Computed values

r2SCAN+rVV10 run on monoclinic TeSe2 (space group C2/m, No. 12) finished: shear modulus = 9.0 GPa, modulus of elasticity = 23.8 GPa, ν = 0.32, theoretical density = 4.92 g cm⁻³, K = 19.3 GPa, universal elastic anisotropy index = 6.7
r²SCAN run on tetragonal HfZrTiIn (space group P4/nmm, No. 129) finished: shear modulus = 55.1 GPa, modulus of elasticity = 139 GPa, ν = 0.26, theoretical density = 8.58 g cm⁻³, K = 95.6 GPa, universal elastic anisotropy index = 1.0
r²SCAN run on pyrochlore bismuth pyrotitanate finished: shear modulus = 81.2 GPa, modulus of elasticity = 213 GPa, ν = 0.31, theoretical density = 7.56 g cm⁻³, K = 190 GPa, universal elastic anisotropy index = 0.02
r²SCAN run on Ir4Si5 (space group P21/m) finished: shear modulus = 107 GPa, modulus of elasticity = 276 GPa, ν = 0.29, theoretical density = 11.6 g cm⁻³, K = 218 GPa, universal elastic anisotropy index = 0.22
r²SCAN run on rhombohedral Nb2Cr3Si (space group R-3m, No. 166) finished: shear modulus = 123 GPa, modulus of elasticity = 315 GPa, ν = 0.28, theoretical density = 7.48 g cm⁻³, K = 238 GPa, universal elastic anisotropy index = 0.06
r²SCAN run on tetragonal WAlP (space group I4mm, No. 107) finished: shear modulus = 155 GPa, modulus of elasticity = 365 GPa, ν = 0.17, theoretical density = 9.62 g cm⁻³, K = 182 GPa, universal elastic anisotropy index = 0.29